First-principles data

| formula | space group | method | remark | result |
|---|---|---|---|---|
| Mg3ZnO4 | P-43m, No. 215 | DFT (PBE) | - | unit cell volume 97.88 Å³; number of formula units Z 1 |
| half-Heusler YPtSb | - | DFT (r2SCAN) | - | conventional cell volume 285.4 Å³; number of atoms in the cell 12; volume per atom 23.78 Å³ |
| ZnAl26As26Te | F-43m, No. 216 | r²SCANh | - | volume of the conventional unit cell (Z = 4) 4964 Å³ |
| NbFe2Pd | P4/mmm, No. 123 | DFT (r2SCAN) | - | cell volume 55.28 Å³; number of formula units Z 1 |
| SrTl2O2 | R-3m, No. 166 | rVV10 | - | volume of the conventional unit cell (hexagonal axes) 320.3 Å³; number of atoms in the cell 15 |
| LuHf2B6 | P6/mmm, No. 191 | DFT (r2SCAN) | - | volume of the conventional unit cell 92.25 Å³; number of atoms in the cell 9 |
| Bi2GeN2O2 | P-3m1 | SCAN | - | volume of the conventional unit cell 121.0 Å³; number of formula units Z 1 |
| příbramite (CuSbSe2) | - | r²SCAN+rVV10 | - | unit cell volume 375.8 Å³; number of atoms in the cell 16 |
| ZrHfNbN3 | P3m1, No. 156 | DFT (r2SCAN) | - | unit cell volume 68.75 Å³; number of formula units Z 1 |
| LuFe2 | Fd-3m | DFT (PBEsol) | - | volume of the conventional unit cell 344.3 Å³; number of formula units Z 8; volume per atom 14.35 Å³ |
| Au2AgZn | P4mm, No. 99 | PET-MAD-S 1.6 (machine-learned potential) | doubtful: it relaxed to a cell whose proportions differ from the given one's by over 8% | cell volume (4 atoms) 66.49 Å³ |
| Mg2Zn2SSeTe2 | Pm, No. 6 | DFT (PBEsol) | - | volume of the unit cell 210.1 Å³; number of formula units Z 1 |
| ZrAu | P4/nmm, No. 129 | DFT (PBEsol) | - | conventional cell volume (Z = 2) 77.33 Å³ |
| Mg3Cu2P2S | P4/mmm | AM05 | - | cell volume V 127.5 Å³; number of formula units Z 1 |
| LaPdAs | P6_3/mmc, No. 194 | DFT (PBEsol) | - | unit-cell volume 129.9 Å³; number of formula units Z 2; volume per atom 21.65 Å³ |
| Th2HfTe6 | R-3 | r²SCAN+D4 | - | unit cell volume (hexagonal axes) 1013 Å³; number of atoms in the cell 27 |